With r2SCAN+U, scaled to measurement, we obtain for monoclinic Ca₂MgScAlSiS₈ (No. 11) (ion: Mn2+, site: Ca) a Mn²⁺ emission energy (r2SCAN+U) of 2.08 eV.
Calculations on tetragonal MgCdHfO₄ (No. 91) with r2SCAN+U, scaled to measurement yield a Mn²⁺ emission energy (r2SCAN+U) of 1.73 eV.
Calculations on monoclinic Sr₂MgTeO₆ (No. 12) (ion: Mn2+) with r2SCAN+U, scaled to measurement yield a Mn²⁺ emission energy (r2SCAN+U) of 2.07 eV.